Compound; Symmetry; System; Theory; Remark; Result
I41/amd YSi2(001) on Cmcm InPO4(010); -; -; r2SCAN+rVV10 with HSE06 band edges; this method failed a lab check: a barrier's change between two metals on one substrate; "n-type Schottky barrier height 1.11 eV; p-type Schottky barrier height 3.41 eV"
Pnma Sr2Si (100)/Pmc21 AlInN2 (010) [wurtzite (10-10)] interface; -; -; r2SCAN+rVV10; -; "interfacial work of separation 1.82 J m⁻²; shortest interatomic distance across the interface 2.47 Å; interface dipole barrier -1.92 eV"
TlAcTe2; R-3m; -; r2SCAN + SOC; -; "spin splitting of the valence band 0.00 meV; spin-splitting parameter α of the valence band 0.00 eV Å; energy separation of the spin-split conduction bands 0.00 meV; SOC-induced spin-splitting parameter α (conduction band) 0.00 eV Å"
RuCo5Al6; C2/m; nickel substitutional on cobalt (site 1 of 3), substituted fraction x = 1/15; r2SCAN meta-GGA; -; density of states within about 0.4 eV of the Fermi energy 0.298 states/eV per atom
MnTi2O5; C2/c; at 300 K; r2SCAN+U; -; "median heat-carrier MFP 28 nm; median group speed of heat-conducting phonon modes 3.7 km/s; median τ of heat-carrying phonons 5.8 ps"
MnRh5Pt6; Immm; -; r2SCAN meta-GGA; -; ρλ figure of merit along the worst transport axis 13.7 ×10⁻¹⁶ Ω m²
C7H5FN2S; P21/c; -; r2SCAN+rVV10 shifted to the HSE06 gap; -; "direct absorption edge (α = 1 μm⁻¹) 4.28 eV; calculated absorption onset relative to the band gap 0.03 eV; direct absorption edge (α = 10 μm⁻¹) 4.28 eV; α_direct at λ = 589 nm 0.00 per μm; ideal solar cell efficiency for a 0.5 μm thick absorber with direct absorption only 0.0 %"
iridium trisilicide (IrSi3); P63mc; -; SCAN; -; ΔE_f 0.10 eV per atom
Tl6RuO6; R-3; -; r2SCAN meta-GGA; -; "mean Bader effective charge Q_B of Tl 0.71 e; mean Bader effective charge Q_B of Ru 2.12 e; mean Bader effective charge Q_B of O -1.06 e"
Ag2CdSnS4; Pc; -; r2SCAN+rVV10; without LO-TO splitting; highest phonon wavenumber at q = 0 (without LO–TO splitting) 349 cm⁻¹
BaAg2Ga; P63/mmc; -; r2SCAN meta-GGA; -; "V_zz at the Ga nucleus 5.03 ×10²¹ V/m²; gallium electric field gradient (EFG) asymmetry parameter 0.00; magnitude of C_Q(Ga) 20.8 MHz; highest Ga NQR frequency 10.4 MHz"
Y2WMnSi2C; Cm; -; r2SCAN meta-GGA; -; "V_zz at the W nucleus -22.1 ×10²¹ V/m²; tungsten electric field gradient (EFG) asymmetry parameter 0.71; V_zz at the Mn nucleus 3.22 ×10²¹ V/m²; manganese electric field gradient (EFG) asymmetry parameter 0.91; magnitude of C_Q(Mn) 25.7 MHz; highest Mn NQR frequency 6.88 MHz"
V2MoO8; C2/m; electrons in the conduction band; HSE06 + SOC; -; "Seebeck coefficient (1e+18 cm⁻³ doping, 300 K) -416 μV K⁻¹; Seebeck coefficient (1e+19 cm⁻³ doping, 300 K) -218 μV K⁻¹; Seebeck coefficient (1e+20 cm⁻³ doping, 300 K) -49 μV K⁻¹"
bismuth orthoarsenate (BiAsO4); I41/a; -; strained cells' levels (r2SCAN, without spin-orbit coupling); -; conduction-band deformation potential 6.7 eV
Ca3Pt2Zn2P4; P-3m1; -; r2SCAN meta-GGA; -; "absorption cross section per unit volume of a small sphere in water from 400 to 700 nm 15 μm²/μm³; absorption cross section per unit volume of a small sphere in water from 700 to 1350 nm 7.0 μm²/μm³"
K2TlHgBr5; Cmc21; -; r2SCAN+rVV10; -; "E above hull 79 meV/atom; cohesive energy of the solid 2.58 eV per atom; ρ_calc 4.72 g/cm3; formation energy per atom including spin-orbit coupling -1.189 eV per atom"